Computed values

| compound | space group | theory | calculated least direct gap [eV] |
|---|---|---|---|
| orthorhombic InOCl (indium oxychloride) | Pmmn | HSE | 4.29 |